DFT results

Within r2SCAN+rVV10, the (110) cubic PbTe₂ surface in Pa3̄ (outermost layer PbTe₂ (out of Pb₂Te₂), subsurface Te, from the bulk band edges) is found to have a surface electron affinity of 3.90 eV.
K2CuMnS4 in Fddd was studied in r2SCAN meta-GGA, where its energy above hull equals 17 meV/atom, its cohesive energy equals 3.52 eV/atom and its density equals 2.78 g/cm³.
Within r2SCAN+rVV10, Sr2PdSb in P21/m is found to have a net magnetic moment of 0.00 μB/atom.
Within r2SCAN meta-GGA, tetragonal BaAuSn₃ in I4mm is found to have a mean Bader charge (Ba) of 1.31 e, a mean Bader charge (Au) of -1.04 e and a mean Bader charge (Sn) of -0.09 e.
A fluorine dopant on an oxygen site (FO) in amorphous HfSiNO (atomic ratio Hf:Si:N:O = 18.2:18.2:18.2:45.5) was studied in HSE06 hybrid DFT (remark: this method missed its lab check in oxides; a learned potential made the glass; only 3 of 6 sites gave a value), where its standard deviation over sites of the vertical level above valence band (charge 0 to +1) equals 0.57 eV and its standard deviation over sites of the vertical level above valence band (charge -1 to 0) equals 0.52 eV.
Within r2SCAN+rVV10, cubic Fr₂PbCl₆ in Fm3̄m is found to have an energy above hull of 0.0 meV/atom, a density of 4.97 g/cm³ and a formation energy with spin-orbit coupling of -1.635 eV/atom.
RbTl2MnS4 in I-42m was studied in r2SCAN+rVV10, where its sizes of spin moments (with spin-orbit coupling, Mn) equals 3.34 μB.
Cu3TaTeSe3 in R3m was studied in r2SCAN meta-GGA, where its elastic constant (C11) equals 66.0 GPa, its elastic constant (C12) equals 18.8 GPa, its elastic constant (C13) equals 24.7 GPa, its elastic constant (C33) equals 68.8 GPa, its elastic constant (C44) equals 27.8 GPa and its elastic constant (C14) equals 2.6 GPa.
monoclinic Cs₄SnGe₈ in Cm was studied in r2SCAN meta-GGA, where its volume equals 38.1 Å³/atom.
monoclinic Na₂NiAlO₄ in P2/m was studied in HSE06 hybrid DFT, where its calculated band gap equals 1.89 eV.
Within Boltzmann equation in r2SCAN+rVV10, with Hg's mass set to 112.4, orthorhombic Hg₂ZnSe₂S in Cmc2₁ (temperature: 300, mass of: Hg, mass: 112.4) is found to have a mean width of the phonons, as a share of their frequency, at 300 K by the Boltzmann equation in r2SCAN, with one element's mass changed of 8.40 %.
Within r2SCAN+rVV10 with HSE06 band edges, rhombohedral ZnTiO₃ (0001) covered by trigonal Ag₂BaS₂ (0001) is found to have a valence offset (film less substrate) of 1.29 eV and a conduction offset (film less substrate) of -1.48 eV.
Within r2SCAN meta-GGA, monoclinic Nb₄Pd in C2/m is found to have a resistivity times mean free path along worst axis of 12.0 ×10⁻¹⁶ Ω m².
orthorhombic Ti₂PtAl₃ in Cmmm was studied in PET-OMat-S (machine-learned potential), where its shear modulus (Hill average) equals 69.06 GPa, its Young's modulus (Hill average) equals 175.6 GPa, its Poisson's ratio (Hill average) equals 0.272, its longitudinal speed of sound in a polycrystal equals 5.771 km/s, its transverse speed of sound in a polycrystal equals 3.232 km/s and its elastic Debye temperature equals 429.0 K.
Within r2SCAN with spin–orbit coupling, monoclinic C₈H₇CuO₂S in Pc is found to have a valence spin splitting of 0.00 meV and a conduction spin splitting of 0.00 meV.
Within r2SCAN+rVV10, 6H-PbI2 in P3m1 is found to have a mean electron effective mass of 0.39 m_e.
A complex of a boron dopant on a silicon site and an yttrium dopant on a hafnium site (BSi–YHf) in hafnon (hafnium silicate) was studied in HSE06 hybrid DFT, where its binding energy (positive if they attract) (B_Si(+1) + Y_Hf(-1) → B_Si–Y_Hf(0)) equals 1.17 eV, its binding energy (positive if they attract) (B_Si(0) + Y_Hf(-1) → B_Si–Y_Hf(-1)) equals 0.27 eV and its binding energy (positive if they attract) (B_Si(-1) + Y_Hf(-1) → B_Si–Y_Hf(-2)) equals -0.19 eV.
Within r2SCAN with HSE06 band edges, an aluminum-on-gallium antisite defect (AlGa) in monoclinic GaAl₂N₃ in Cc (defect formation energy minimized over growth conditions) is found to have a formation energy with Fermi level at valence band top (charge 0) of -0.01 eV.
layered perovskite Ca₃Ti₂O₇ (100) on cubic BaO (100) was studied in r2SCAN+rVV10, where its work of separation equals 1.46 J/m², its shortest distance across equals 2.44 Å and its interface dipole equals 0.791 eV.
tetragonal VBAsO in P4/nmm was studied in PBEsol+SOC, where its net magnetic moment equals 0.66 μB/atom.
Within r2SCAN meta-GGA, hexagonal YNi₂Cu₃ in P6/mmm is found to have a field gradient Vzz (Cu) of 4.59 ×10²¹ V/m², a field gradient's asymmetry (Cu) of 0.76, a quadrupole coupling size (Cu) of 24.4 MHz and a highest NQR line (Cu) of 13.3 MHz.
Within r2SCAN+rVV10, C2HAg2ClN2S2 in P21/c is found to have a field gradient Vzz (H) of 2.65 ×10²¹ V/m², a field gradient's asymmetry (H) of 0.09, a quadrupole coupling size (H) of 0.183 MHz, a highest NQR line (H) of 0.142 MHz, a field gradient Vzz (Cl) of -2.63 ×10²¹ V/m² and a field gradient's asymmetry (Cl) of 0.29.
monoclinic Y₂Pd₂In₃ in C2/m was studied in r2SCAN meta-GGA, where its plasma frequency equals 3.95 eV, its rms Fermi velocity equals 4.81 ×10⁵ m/s, its resistivity times mean free path equals 16.5 ×10⁻¹⁶ Ω m², its lowest plasma frequency equals 3.66 eV, its highest plasma frequency equals 4.20 eV and its resistivity times mean free path along best axis equals 14.9 ×10⁻¹⁶ Ω m².
orthorhombic UCoNi in Imma was studied in r2SCAN meta-GGA, where its formation energy equals -0.14 eV/atom.